Simulation summary

Au2Cd3 (P-3m1, no. 164) (wavelength: 248, thickness: 10) was studied in r²SCAN, where its color coordinate b* equals -2, its chroma C* equals 2, its solar absorption efficiency of a flat surface equals 26 %, its daylight transmittance at a film thickness of 10 nm equals 24 %, its bandwidth of hyperbolic dispersion equals 0.00 eV and its 248 nm reflectivity contrast between light polarizations equals 2 points.